Task: estimate the r2SCAN result for hexagonal PdIrMg4Si2 in #187.
Answer: isochoric heat capacity (50 K) 34.4 J/(mol K), isochoric heat capacity (100 K) 96.0 J/(mol K), isochoric heat capacity (200 K) 158.4 J/(mol K), isochoric heat capacity (298 K) 178.4 J/(mol K), isochoric heat capacity (600 K) 194.4 J/(mol K) and isochoric heat capacity (1000 K) 197.6 J/(mol K)

Task: estimate the r2SCAN result for orthorhombic Sn6NiTm2 in #65 (remark: 4f levels left out).
Answer: energy above hull 0.0 meV/atom, states at Fermi level 0.31 per eV per atom, unenhanced Sommerfeld coefficient 6.57 mJ/(mol K²), density 8.68 g/cm³ and formation energy with spin-orbit coupling -0.445 eV/atom

Q: What does r2SCAN give for rhombohedral PrKO2 in #166?
A: The vibrational entropy (50 K) is 9.2 J/(mol K), the vibrational entropy (100 K) is 32.4 J/(mol K), the vibrational entropy (200 K) is 76.8 J/(mol K), the vibrational entropy (298 K) is 110.0 J/(mol K), the vibrational entropy (600 K) is 175.6 J/(mol K) and the vibrational entropy (1000 K) is 225.2 J/(mol K).

Q: What does r2SCAN, harmonic give for tetragonal WAlBaNaO6 in #129?
A: The ratio of the lowest phonon gap's upper edge to its lower (1 if there is no gap) by r2SCAN is 1.05, the zero-point energy by r2SCAN is 65.9 meV per atom and the vibrational entropy at 298 K by r2SCAN is 197 J/(mol K).

Q: What does r2SCAN give for trigonal IrPdLaO6 in #163?
A: The isochoric heat capacity (50 K) is 34.2 J/(mol K), the isochoric heat capacity (100 K) is 75.6 J/(mol K), the isochoric heat capacity (200 K) is 138.6 J/(mol K), the isochoric heat capacity (298 K) is 173.7 J/(mol K), the isochoric heat capacity (600 K) is 208.8 J/(mol K) and the isochoric heat capacity (1000 K) is 218.7 J/(mol K).

Task: estimate the PBEsol+DMFT result for tetragonal ordered HfIrCoIn0.5Ga0.5 in #115 (P-4m2-type order, 67% pairs of dissimilar atoms).
Answer: electronic heat capacity coefficient γ 7.956 mJ/(mol K²)

Task: estimate the r2SCAN+rVV10 result for rhombohedral V3TiTe8 in #166.
Answer: energy above hull 78 meV/atom, cohesive energy 3.85 eV/atom, states at Fermi level 0.36 per eV per atom, unenhanced Sommerfeld coefficient 10.2 mJ/(mol K²), density 6.27 g/cm³ and formation energy with spin-orbit coupling -0.537 eV/atom

Q: What does PET-MAD, harmonic, at constant volume, on a structure that the potential relaxed and DFT didn't give for Sc3InN4 in P4/nmm?
A: The harmonic heat capacity at 298 K by a learned potential is 155.2 J/(mol K).

Q: What does r2SCAN give for rhombohedral Sc3Y5As8 in #166?
A: The energy above hull is 22 meV/atom, the cohesive energy is 5.19 eV/atom, the states at Fermi level is 0.08 per eV per atom, the unenhanced Sommerfeld coefficient is 3.0 mJ/(mol K²) and the density is 5.29 g/cm³.

Task: estimate the r2SCAN result for tetragonal W3P in #121.
Answer: energy above hull 104 meV/atom, cohesive energy 6.93 eV/atom, states at Fermi level 0.57 per eV per atom, unenhanced Sommerfeld coefficient 5.36 mJ/(mol K²), density 16.63 g/cm³ and formation energy with spin-orbit coupling -0.086 eV/atom

Q: What does r2SCAN give for La4Ge3 in I-43d?
A: The isochoric heat capacity (50 K) is 88.2 J/(mol K), the isochoric heat capacity (100 K) is 142.1 J/(mol K), the isochoric heat capacity (200 K) is 165.2 J/(mol K), the isochoric heat capacity (298 K) is 170.1 J/(mol K), the isochoric heat capacity (600 K) is 173.6 J/(mol K) and the isochoric heat capacity (1000 K) is 174.3 J/(mol K).

Task: estimate the PBEsol+DMFT result for a (100)-oriented tetragonal Ni2SrSi2N surface in #139 (slab thickness = 5.7 Å).
Answer: electronic heat capacity coefficient γ 6.342 mJ/(mol K²)

Q: What does r2SCAN give for cubic Cu7Rh in #225?
A: The energy above hull is 2 meV/atom, the cohesive energy is 4.09 eV/atom, the states at Fermi level is 0.46 per eV per atom, the unenhanced Sommerfeld coefficient is 8.64 mJ/(mol K²) and the density is 9.62 g/cm³.

Task: estimate the r2SCAN result for Sr2Pd3GaSn4 in P-4m2.
Answer: energy above hull 35 meV/atom, cohesive energy 3.85 eV/atom, states at Fermi level 0.39 per eV per atom, unenhanced Sommerfeld coefficient 9.2 mJ/(mol K²), density 7.33 g/cm³ and formation energy with spin-orbit coupling -0.666 eV/atom

Q: What does PET-OMAD-S (machine-learned potential) give for rhombohedral AlTlPAs in #160?
A: The lowest optical phonon at the zone centre (negative if imaginary) is 45.91 cm⁻¹, the mean linear thermal expansion coefficient at 300 K is 5.006 10⁻⁶/K, the thermal expansion coefficient across the c axis at 300 K is 1.588 10⁻⁶/K, the thermal expansion coefficient along the c axis at 300 K is 11.84 10⁻⁶/K, the mean Grüneisen parameter at 300 K is 0.603 and the heat capacity at constant pressure at 300 K is 90.72 J/(mol K).

Q: What does r2SCAN give for cubic SnCs in #218?
A: The isochoric heat capacity (50 K) is 36.4 J/(mol K), the isochoric heat capacity (100 K) is 45.0 J/(mol K), the isochoric heat capacity (200 K) is 48.6 J/(mol K), the isochoric heat capacity (298 K) is 49.2 J/(mol K), the isochoric heat capacity (600 K) is 49.8 J/(mol K) and the isochoric heat capacity (1000 K) is 49.8 J/(mol K).